Computed values

We ran DFT (LDA) on Si6C4SnGe (space group Cm) and found that its formation energy from the elements is 0.50 eV/atom.
We ran DFT (r2SCAN) on LiZr2S3 (space group P321) and found that its formation energy from the elements is -1.80 eV/atom.
When RhSCl (space group P63mc) is calculated with vdW-DF-cx, the formation energy from the elements is -0.66 eV/atom.
We ran r2SCAN+rVV10 on Na2AuSb2 (space group Cmcm) and found that its formation energy from the elements is -0.32 eV/atom.
When Cs2SiTe3 (space group P42/m) is calculated with r2SCAN+rVV10, the formation energy from the elements is -0.81 eV/atom.
When CuInSnS4 (space group I-4) is calculated with DFT (r2SCAN), the formation energy from the elements is -0.57 eV/atom.
We ran DFT (r2SCAN) on Ag2CdSiS4 (space group Pc) and found that its formation energy from the elements is -0.58 eV/atom.
We ran MACE-MPA-0 (machine-learned potential) on Hf4AuC2S (space group P-6m2) and found that its formation energy from the elements is -1.07 eV/atom.
We ran DFT (r2SCAN) on a disordered solid solution of Zr0.75Nb2.25Zn3N (space group Fd-3m) and found that its formation energy from the elements is -0.67 eV/atom.
When LiAlCl4 (space group P21/c) is calculated with DFT (r2SCAN), the formation energy from the elements is -1.91 eV/atom.
When AlIn2N2P (space group P3m1) is calculated with DFT (r2SCAN), the formation energy from the elements is -0.33 eV/atom.
We ran DFT (r2SCAN) on NaYbSe2 (space group R-3m) and found that its formation energy from the elements is -1.76 eV/atom.
When Nb2Mo (space group Cmcm) is calculated with hybrid DFT (HSE06), the formation energy from the elements is -0.11 eV/atom.
We ran MACE-MPA-0 (machine-learned potential) on InCu3Se2 (space group C2/m) and found that its formation energy from the elements is -0.15 eV/atom.
We ran DFT (r2SCAN) on Ba2CeF8 (space group C2/m) and found that its formation energy from the elements is -4.13 eV/atom.
We ran r2SCAN+U on Li2AgCrF8 (space group Cmmm) and found that its formation energy from the elements is -2.51 eV/atom.